HSE06 run on Cs3Y3ZrS8 (R-3m) finished: calculated band-gap energy = 2.7 eV
HSE06 run on K₃CsFr₂Br₆ (C2/m, No. 12) (remark: doubtful: it includes the strain energy of another functional's geometry) finished: mixing enthalpy with respect to R3̄m FrKBr₂ and R3̄m CsKBr₂ = 0.313 meV/atom
r²SCAN run on Ga₃Zr₅O (P6₃/mcm, No. 193) finished: real permittivity ε′ at 633 nm = 4.9, imaginary dielectric function ε_2(633 nm) = 20
r2SCAN+rVV10 run on In₂Cd₃Se₃S₃ (R3, No. 146) finished: electron effective mass m_n* (density of states) = 0.19 m₀, conduction-band effective DOS at 300 K = 2.1e+18 per cm³, gap to the next-higher conduction band = 1.44 eV, hole effective mass = 1.3 m₀, valence-band density-of-states effective mass = 2.1 m₀, valence band effective density of states N_v at 300 K = 7.6e+19 per cm³